At the r2SCAN meta-GGA level, Pb7MnSn8Te16 [No. 8] shows a conventional cell volume (Z = 2) of 2135 Å³.
At the DFT-LDA level, face-centered cubic Ru shows a conventional cell volume of 52.55 Å³, a number of atoms in the cell of 4 and a volume per atom of 13.14 Å³.
At the r2SCAN meta-GGA level, VNbCN [No. 156] shows a conventional cell volume of 39.43 Å³ and a number of atoms in the cell of 4.
According to r2SCAN meta-GGA, PdCuSn4 [I4/mcm] has a conventional cell volume (24 atoms) of 510.5 Å³ and a volume per atom of 21.27 Å³.
At the MACE-MPA-0 (machine-learned potential) level, In6N3P2As [No. 156] shows a conventional cell volume of 254.9 Å³ and a number of formula units Z of 1.
At the r2SCAN meta-GGA level, Sc2InGaN4 [No. 160] shows a conventional cell volume (hexagonal axes) of 270.2 Å³ and a number of formula units Z of 3.
At the r²SCAN+rVV10 level, CsKGeCl6 [No. 216] shows a conventional cell volume (Z = 4) of 976.3 Å³ and a volume per atom of 27.12 Å³.
At the DFT (PBE) level, KLiSnN2 [No. 115] shows a conventional cell volume (Z = 1) of 88.23 Å³ and a volume per atom of 17.65 Å³.
According to HSE06 hybrid DFT, In3GaAl2Sb6 [No. 25] has a conventional cell volume (Z = 1) of 384.0 Å³.
According to HSE06 hybrid DFT, LiLa2FeO6 [No. 148] (remark: not the ground state) has a conventional cell volume (hexagonal axes) of 335.5 Å³, a number of formula units Z of 3 and a volume per atom of 11.18 Å³.
At the DFT-LDA level, Ge3S2Se3Te [No. 156] shows a conventional cell volume of 193.3 Å³, a number of atoms in the cell of 9 and a volume per atom of 21.48 Å³.
At the DFT (PBEsol) level, MgVSe2 [No. 12] shows a conventional cell volume (8 atoms) of 150.1 Å³.